{"compound": "monoclinic MgAlGaTe4", "space_group": "C2", "method": "HSE06 hybrid DFT", "unit-cell volume (Z = 2) [Å³]": 457.9}
{"compound": "monoclinic BaSc8SnSb4Te5", "space_group": "P2/m", "method": "r2SCAN meta-GGA", "unit-cell volume (Z = 1) [Å³]": 556.3}
{"compound": "LiSi", "space_group": "Fd-3m", "method": "RPBE", "unit-cell volume [Å³]": 250.6, "number of atoms in the cell": 16}
{"compound": "trigonal TaSiC2", "space_group": "P3m1", "method": "DFT (PBEsol)", "unit-cell volume [Å³]": 145.5, "number of formula units Z": 3}